Computed values

We ran DFT-r2SCAN on orthorhombic Zr3RhGa3 intermetallic (#63) and found that its V/N is 18.1 Å^3/atom. When orthorhombic Mg5Ni intermetallic (#51) is calculated with DFT-r2SCAN, the ε″ (interband, 0.5 eV) is 146, the ε″ (interband, 0.75 eV) is 73, the ε″ (interband, 1 eV) is 44, the ε″ (interband, 1.25 eV) is 35, the ε″ (interband, 1.5 eV) is 27 and the ε″ (interband, 2 eV) is 21. When tetragonal Ca3NbPd12 intermetallic (#123) is calculated with DFT-r2SCAN, the volume-normalised absorption cross-section of a small spherical particle in water over 400–700 nm is 14 μm²/μm³ and the volume-normalised absorption cross-section of a small spherical particle in water over 700–1350 nm is 4.3 μm²/μm³. When tetragonal barium gold tin silicide BaAu2SnSi (#129) is calculated with DFT-r2SCAN, the N(E_F) with SOC is 0.40 per eV per atom. We ran DFT-r2SCAN on orthorhombic CsIOF4 (#62) and found that its static k value is 5.4. When rhombohedral In6Sn intermetallic (#148) is calculated with DFT-r2SCAN, the width of the photon-energy range with hyperbolic dispersion is 0.00 eV and the average imaginary part of the interband relative permittivity (800–2500 nm) is 52. We ran r2SCAN-L on Sc3CuAl2 (P4/mmm) and found that its density of states N(E) averaged over approximately E_F ± 0.4 eV is 0.657 states/eV per atom. When the (10-13) surface of CaCu2Si (P63/mmc) is calculated with DFT-r2SCAN, the surface formation energy is 1.15 J m-2. When C12H32N2O9 (C2) is calculated with DFT-HSE06, the theoretical direct band gap is 6.94 eV and the theoretical band gap in the presence of spin-orbit coupling is 6.78 eV. When orthorhombic Mg2HfZr4 intermetallic (#65) is calculated with DFT-r2SCAN, the formation enthalpy is 0.07 eV atom⁻¹. We ran r2SCAN+rVV10 on monoclinic barium tin iodide BaSnI4 (#12) and found that its conduction-band mass along the layers is 0.38 m₀, its conduction-band density-of-states effective mass is 0.68 m₀, its N_C (300 K) is 1.4e+19 per cm³, its energy distance from the lowest conduction band to the next is 0.82 eV, its effective mass of a hole (m*_h) is 1.1 m₀ and its in-plane hole effective mass is 0.96 m₀. We ran r2SCAN+U on trigonal NaU(SO4)2·H2O (#154) and found that its conduction-band density-of-states effective mass is 8.8 m₀, its N_C (300 K) is 6.5e+20 per cm³, its CB1–CB2 separation within the CBM spin channel is 0.00 eV, its energy offset to the CBM of the other spin channel is 0.10 eV, its hole density-of-states effective mass is 31 m₀ and its effective valence band density of states (300 K) is 4.3e+21 per cm³. When LaIr2Al9 (I41/amd) is calculated with DFT-r2SCAN, the bulk elastic modulus is 122 GPa. When hexagonal hafnium titanium indium carbide HfTiInC (#186) is calculated with DFT-r2SCAN, the N(E_F) with SOC is 0.26 per eV per atom. We ran DFT-r2SCAN on hexagonal VNi6Pt intermetallic (#187) and found that its magnetisation μ_0M is 0.089 T and its P(E_F) is -58 %. We ran PBEsol+U on rhombohedral PbTiScNaO6 (#146) (remark: doubtful) and found that its electron effective mass m* is 0.83 m₀. We ran r2SCAN + spin-orbit coupling on monoclinic mercury zinc telluride Hg2ZnTe3 (#9) (remark: The undoped crystal's own electrons and holes change the coefficient by 10 μV/K or more up to 10¹⁹ per cm³ at 300 K, up to 10¹⁹ at 600 K and up to 10²⁰ at 900 K, and the second set's often at heavier doping and lower temperature too. Those values, of which some even have their sign reversed, hang on the gap, and on giving electrons and holes the same relaxation time. r2SCAN usually makes a gap too narrow. HSE06 gives these bands a gap of 0.38 eV) and found that its intrinsic thermopower along the third most conductive direction at 300 K is -70 μV/K, its intrinsic thermopower along the third most conductive direction at 600 K is -67 μV/K and its intrinsic thermopower along the third most conductive direction at 900 K is -63 μV/K. When tetragonal cesium strontium antimonide CsSrSb (#129) is calculated with DFT-PBEsol, the electron effective mass m* is 0.21 m₀. When tetragonal Mg6InSn intermetallic (#123) is calculated with SevenNet-l3i5 (machine-learned potential), the single-crystal elastic constant C44 is 6.08 GPa, the ν (Hill average) is 0.410, the longitudinal wave velocity of the polycrystalline aggregate is 3.864 km s⁻¹, the shear sound speed (polycrystalline) is 1.509 km s⁻¹ and the Debye characteristic temperature from elastic data is 179.8 K. We ran r2SCAN+rVV10 on rhombohedral gallium sulfide Ga3S7 (#166) and found that its magnetic moment per atom is 0.00 Bohr magnetons per atom. When hexagonal Hf6NiGa2 intermetallic (#189) is calculated with DFT-PBEsol, the density of states N(E) averaged over approximately E_F ± 0.2 eV is 1.027 states/eV per atom, the Hill-averaged shear modulus G_H is 66.54 GPa, the VRH Young's modulus is 170.4 GPa, the single-crystal elastic constant C11 is 215.0 GPa, the single-crystal elastic constant C12 is 85.18 GPa and the single-crystal elastic constant C13 is 91.72 GPa. When rhombohedral In4CdAs4S (#160) is calculated with HSE06 + spin-orbit coupling, the intrinsic electrical conductivity divided by the relaxation time at 300 K is 0.00050 ×10¹⁸ per Ω m s, the intrinsic electrical conductivity divided by the relaxation time at 600 K is 0.054 ×10¹⁸ per Ω m s and the intrinsic electrical conductivity divided by the relaxation time at 900 K is 0.32 ×10¹⁸ per Ω m s. When S on Zn's site in CdZn3S4 (P-43m) is calculated with r2SCAN with HSE06 band edges, the (+2/+1) level relative to the valence band maximum is 0.06 eV, the (+2/+1) level's depth below the conduction band minimum is 2.88 eV, the (+1/0) level relative to the valence band maximum is 0.72 eV, the (+1/0) level's depth below the conduction band minimum is 2.22 eV, the (0/−1) level relative to the valence band maximum is 2.07 eV and the (0/−1) level's depth below the conduction band minimum is 0.87 eV. We ran r2SCAN+rVV10+SOC on Ta3Al (Cmcm) and found that its theoretical E_g is 0.00 eV. As measured, Ta3Al (phase not stated) has a band gap of 0 eV (metallic, no gap).